{"compound": "Na₂TlBiI₃Br₃", "space_group": "No. 1", "method": "PET-OMat-S (machine-learned potential)", "unit cell volume [Å³]": 399.4, "number of atoms in the cell": 10}
{"compound": "InBPSb", "space_group": "P3m1", "method": "AM05", "unit-cell volume (4 atoms) [Å³]": 85.98}
{"compound": "BaBi₂O₆", "space_group": "No. 162", "method": "PBEsol", "cell volume V [Å³]": 155.8, "number of formula units Z": 1}
{"compound": "CoNiCuAl", "space_group": "No. 99", "method": "EAM (force field)", "remark": "doubtful: it relaxed to a cell whose proportions differ from the given one's by over 8%", "unit cell volume [Å³]": 50.20, "number of atoms in the cell": 4}
{"compound": "Rh₄Al₉In₃", "space_group": "No. 1", "method": "PBEsol", "unit cell volume (16 atoms) [Å³]": 269.4}
{"compound": "Cr3Si-type Ti₃Pt", "method": "EAM (force field)", "volume of the conventional unit cell (8 atoms) [Å³]": 137.4, "volume per atom [Å³]": 17.18}
{"compound": "cubic ZrO2", "space_group": "Fm-3m", "method": "PBEsol", "unit cell volume (Z = 4) [Å³]": 129.9, "volume per atom [Å³]": 10.82}
{"compound": "La₂C₂P₄ClF", "space_group": "No. 6", "method": "r2SCAN", "conventional cell volume (10 atoms) [Å³]": 220.0}
{"compound": "HfTiCu", "space_group": "Cmmm", "method": "HSE06", "unit cell volume (12 atoms) [Å³]": 206.6}
{"compound": "Ti₂GaO", "space_group": "No. 194", "method": "SevenNet-0 (machine-learned potential)", "unit cell volume (Z = 2) [Å³]": 104.6}
{"compound": "CaLaAuCu", "space_group": "F-43m", "method": "r2SCAN", "cell volume (Z = 4) [Å³]": 388.1}
{"compound": "rock-salt lanthanum monoselenide", "method": "PET-OMat-S (machine-learned potential)", "cell volume V (8 atoms) [Å³]": 227.4}
{"compound": "Lu₂NiO₄", "space_group": "No. 61", "method": "r2SCAN+U", "cell volume V (56 atoms) [Å³]": 656.3}
{"compound": "CsRbLi4BiSb", "space_group": "Pmm2", "method": "PBEsol", "unit cell volume [Å³]": 245.2, "number of atoms in the cell": 8, "volume per atom [Å³]": 30.65}
{"compound": "VNi₂Ag", "space_group": "No. 123", "method": "PET-OMat-S (machine-learned potential)", "conventional cell volume [Å³]": 52.38, "number of atoms in the cell": 4}
{"compound": "PtNi6", "space_group": "C2/m", "method": "MEAM (force field)", "unit cell volume [Å³]": 162.3, "number of atoms in the cell": 14}